With PBE, we obtain for cubic ZrCuSn [F-43m, #216] a unit cell volume of 242.9 Å³ and a number of atoms in the cell of 12.
Calculations on cubic perovskite SrFeO3 [Pm-3m, #221] with r²SCAN yield a cell volume (Z = 1) of 56.18 Å³.